DFT results

RhSn11Ge3SbO32 (space group C2/m) | DFT (r2SCAN) | cell volume (96 atoms): 1099 Å³
KZrAsO₅ (space group C2/c, no. 15) | DFT (r2SCAN) | cell volume: 466.7 Å³ | number of atoms in the cell: 32
clinoenstatite (magnesium metasilicate) (space group P2₁/c, no. 14) | SevenNet-l3i5 (machine-learned potential) | volume of the unit cell: 431.6 Å³ | number of atoms in the cell: 40
Ca₂PdPt₄Ge₃ (space group P-4m2, no. 115) | DFT (r2SCAN) | volume of the unit cell: 184.9 Å³ | number of atoms in the cell: 10 | volume per atom: 18.49 Å³
epsilon-FeSi (space group P213) | DFT (LDA) | cell volume: 83.42 Å³ | number of atoms in the cell: 8
NaNbSi₂O₆ (space group C2/c, no. 15) | DFT (r2SCAN) | unit-cell volume (40 atoms): 441.2 Å³
Cd₄ZnTe₅ (space group Cm, no. 8) | hybrid DFT (HSE06) | volume of the unit cell (20 atoms): 679.7 Å³
BaSrAlTaO₆ (space group F-43m, no. 216) | DFT (LDA) | volume of the conventional unit cell (40 atoms): 469.7 Å³
iron ditelluride (space group P-3m1, no. 164) | rev-vdW-DF2 (remark: not the ground state) | unit cell volume: 68.47 Å³ | number of atoms in the cell: 3 | volume per atom: 22.82 Å³
MgHgZnSe3 (space group P3m1) | DFT (r2SCAN) | conventional cell volume: 156.7 Å³ | number of formula units Z: 1 | volume per atom: 26.11 Å³
Ba₃MgPa₂O₉ (space group P-3m1, no. 164) | DFT (r2SCAN) | conventional cell volume (Z = 1): 240.3 Å³
Y₂In₃Ga₃P₈ (space group P3m1, no. 156) | PET-OMat-S (machine-learned potential) | unit cell volume: 406.4 Å³ | number of atoms in the cell: 16 | volume per atom: 25.40 Å³
AlCo₃ (space group Pm-3m, no. 221) | EAM (force field) | conventional cell volume: 49.63 Å³ | number of formula units Z: 1
Cs₃SbO₄ (space group Pmmn, no. 59) | r2SCAN+rVV10 | cell volume (Z = 2): 393.1 Å³
Ta₂Mo₂C₃ (space group C2/m, no. 12) | DFT (PBEsol) | unit cell volume: 164.1 Å³ | number of atoms in the cell: 14
CaAl (space group Cmcm, no. 63) | DFT (r2SCAN) | conventional cell volume: 219.8 Å³ | number of formula units Z: 4
SrCd₄ (space group I4/mmm, no. 139) | WC | unit-cell volume (10 atoms): 257.6 Å³
trilithium arsenide (space group Fm-3m, no. 225) | DFT (PBEsol) | unit-cell volume: 224.5 Å³ | number of formula units Z: 4
LaSbO4 (space group C2/c) | DFT (PBEsol) | unit-cell volume (24 atoms): 331.3 Å³
BaCu2Si2N (space group Fmmm) | PET-OMAD-S (machine-learned potential) | cell volume V: 389.9 Å³ | number of atoms in the cell: 24
cadmium silicon diphosphide (space group I-42d, no. 122) | vdW-DF2 | unit cell volume (Z = 4): 369.6 Å³
disilver oxide (space group R-3m, no. 166) | r2SCAN+D3(BJ) | cell volume (hexagonal axes): 251.4 Å³ | number of atoms in the cell: 18
Sn₄S₇Se (space group R3m, no. 160) | PET-MAD-S 1.6 (machine-learned potential) | unit-cell volume (hexagonal axes): 864.4 Å³ | number of formula units Z: 3
Hf₂WAl₂Ga (space group C2/m, no. 12) | HISS | cell volume: 206.3 Å³ | number of formula units Z: 2 | volume per atom: 17.19 Å³
Cd3PbTe4 (space group Amm2) | PET-OMat-S (machine-learned potential) | unit cell volume (16 atoms): 630.8 Å³ | volume per atom: 39.42 Å³
CdHg₃Zn₄S₈ (space group P3m1, no. 156) | PET-OMat-S+D3(BJ) (machine-learned potential) | conventional cell volume: 359.0 Å³ | number of formula units Z: 1
Au3Ag (space group P63/mmc) | MS0 | unit-cell volume: 134.4 Å³ | number of formula units Z: 2
NbTi₂Al₆ (space group C222, no. 21) | PET-OMat-S (machine-learned potential) | unit-cell volume (18 atoms): 303.9 Å³ | volume per atom: 16.89 Å³
Cu3TaSSe3 (space group R3m) | DFT (r2SCAN) | volume of the conventional unit cell (hexagonal axes): 534.4 Å³ | number of formula units Z: 3 | volume per atom: 22.27 Å³
YZrZn₆ (space group P-6m2, no. 187) | r2SCAN-L | unit-cell volume (8 atoms): 136.8 Å³ | volume per atom: 17.10 Å³
Ag5Al (space group Cmmm) | r2SCAN+D4 | conventional cell volume: 199.6 Å³ | number of atoms in the cell: 12
Cu₄HfZrSe₆ (space group Pm, no. 6) | PET-OMat-S+D3(BJ) (machine-learned potential) | unit-cell volume (12 atoms): 244.3 Å³